Calculated properties

* Sc4Mg5 (space group I4/mmm): r²SCAN stiffness matrix element C11 107 GPa, stiffness matrix element C12 -2.3 GPa, stiffness matrix element C13 37.0 GPa, stiffness matrix element C33 73.4 GPa, stiffness matrix element C44 49.5 GPa, stiffness matrix element C66 4.9 GPa
* high-temperature clinoenstatite (magnesium metasilicate) (space group C2/c), O_i: r²SCAN with HSE06 band edges full width at half maximum of the emission band at 300 K for electron capture at charge -1 1.01 eV